r2SCAN predicts that TiIrRhSn in I-4m2 (remark: doubtful: differences from other cells or methods may come from unequal k-meshes, smearings or other settings) has a lowest optical phonon frequency at Γ (imaginary shown as negative) of 113.4 cm⁻¹.
PET-MAD-S 1.6+D3(BJ) (machine-learned potential) gives Mg2PbZnSe4 in I-42m a lowest optical phonon frequency at Γ (imaginary shown as negative) of 52.95 cm⁻¹.